First-principles data

- In6WO12 (R-3): r2SCAN with spin-orbit coupling energy gap from the r2SCAN meta-GGA with spin-orbit interaction 2.71 eV